Calculated properties

Task: estimate the DFT-r2SCAN result for Ti3PtN [I4/mcm].
Answer: occupation n_3d per Ti atom 2.7, mean energy of the filled titanium 3d states measured from the Fermi level -2.50 eV, occupation n_5d per Pt atom 8.8, mean energy of the filled platinum 5d states measured from the Fermi level -4.08 eV, occupation n_2p per N atom 4.2 and mean energy of the filled nitrogen 2p states measured from the Fermi level -5.57 eV

Task: estimate the DFT-r2SCAN result for AgCu [Pm-3m] (at the lattice parameters of PdCu).
Answer: room-temperature resistivity 2.2 micro-ohm cm

Q: What does DFT-r2SCAN give for W$_2$Cr$_3$Ge [R-3m]?
A: The saturation magnetization is 0.020 T and the spin polarization ratio at the Fermi level is 8 %.

Q: What does DFT-r2SCAN give for Rb$_2$Rh$_3$S$_4$ [Fmmm]?
A: The K$_0$ is 28 GPa.

Q: What does r2SCAN shifted to the HSE06 gap give for GdCuO2 [P63/mmc]?
A: The n$_∞$ is 2.09, the high-frequency dielectric constant ε$_∞$ is 4.38, the real part of the complex refractive index at 589 nm is 2.18, the zero-frequency electronic birefringence Δn(0) is 0.133, the birefringence value (Δn) at λ = 589 nm is 0.170 and the Abbe number V$_d$ is 16.

Q: What does r2SCAN+U+rVV10 give for RbMnVI$_6$ [C2]?
A: The conduction-band effective mass 2° off the bc-plane normal is 3.3 m_e, the electron effective mass along b is 6.3 m_e and the m$_e$* at 2° from c is 41 m_e.

Task: estimate the DFT-r2SCAN result for TaNi$_4$Al$_3$ [R-3m].
Answer: interband ε$_2$ at 0.5 eV 43, interband ε$_2$ at 0.75 eV 33, interband ε$_2$ at 1 eV 27, interband ε$_2$ at 1.25 eV 23, interband ε$_2$ at 1.5 eV 23 and interband ε$_2$ at 2 eV 15

Task: estimate the vdW-DF2 result for CrB-type scandium monosilicide.
Answer: heat of formation -0.62 eV/atom

Q: What does r2SCAN with spin–orbit coupling give for conduction electrons in diamond cubic elemental silicon [Fd-3m] (remark: The undoped crystal's own electrons and holes change the coefficient by 10 μV/K or more up to 10¹⁹ per cm³ at 900 K, and the second set's often at heavier doping and lower temperature too. Those values hang on the gap, and on giving electrons and holes the same relaxation time. r2SCAN usually makes a gap too narrow. HSE06 gives these bands a gap of 1.13 eV)?
A: The Seebeck coefficient S at T = 300 K and doping concentration 1e+18 cm⁻³ is -504 μV/K, the Seebeck coefficient S at T = 300 K and doping concentration 1e+19 cm⁻³ is -308 μV/K, the Seebeck coefficient S at T = 300 K and doping concentration 1e+20 cm⁻³ is -133 μV/K and the Seebeck coefficient S at T = 300 K and doping concentration 1e+21 cm⁻³ is -46 μV/K.

Q: What does DFT-r2SCAN give for K$_5$Ba$_4$Ru$_2$Nb$_8$O$_{30}$ [P4/m] (remark: the magnetic order is undecided)?
A: The net magnetic moment μ is 0.06 μB per atom.

Task: estimate the r2SCAN+rVV10 result for CaMo$_6$Te$_6$ [P-6].
Answer: light transmittance τ$_v$ of a 10 nm layer 28 %, hyperbolic bandwidth 0.28 eV and avg. Im ε$_{inter}$ for λ from 800 to 2500 nm 3.9

Q: What does TASK give for BaBi$_2$O$_4$ [Cmcm]?
A: The calculated smallest direct gap is 2.333 eV.